DFT results

Compound  Space group  System  Functional  Remark  Result
CuPt6Mn5  No. 71  -  r2SCAN  -  field gradient Vzz (Cu) -1.23 ×10²¹ V/m²; field gradient's asymmetry (Cu) 0.17; quadrupole coupling size (Cu) 6.54 MHz; highest NQR line (Cu) 3.29 MHz
KAuZrS3  P21/m  -  r2SCAN  -  hole mass (along b) 0.37 m_e; hole mass (along a) 1.8 m_e; hole mass (normal to the ab plane) 5.4 m_e
(001) AgMg2Sr surface  No. 63  4.2 Å thin film  HSE06  -  calculated band gap 0.00 eV
Al2PtPd8  No. 12  -  r2SCAN  -  elastic constant (C44) 70.6 GPa; elastic constant (C55) 28.4 GPa; elastic constant (C66) 82.2 GPa; elastic constant (C15) -17.9 GPa; elastic constant (C25) 14.4 GPa; elastic constant (C35) 12.7 GPa
Ir3NaB2  No. 191  -  r2SCAN  -  mean Bader charge (Na) 0.83 e; mean Bader charge (Ir) -0.35 e; mean Bader charge (B) 0.11 e
Bi2OS2  No. 129  -  r2SCAN+D3(BJ)  -  formation energy -0.83 eV/atom
Ga2Ca3N4  No. 15  point defect V_Ca, Wyckoff site 4e at 0, 0.1, 0.25, growth conditions giving the lowest defect formation energy  r2SCAN with HSE06 band edges  -  formation energy with Fermi level at valence band top (charge +2) 3.99 eV; formation energy with Fermi level at valence band top (charge -1) 4.29 eV; formation energy with Fermi level at valence band top (charge -2) 4.70 eV
ZnSr  No. 63  -  r2SCAN  metallic, and in good metals electrons carry most of the heat  electronic thermal conductivity by Wiedemann Franz at 300 K 23 W/(m K); bulk over shear modulus 2.70; longitudinal sound speed 3.12 km/s; transverse sound speed 1.55 km/s; mean sound speed 1.74 km/s; Debye temperature 165 K; minimum lattice thermal conductivity 0.35 W/(m K)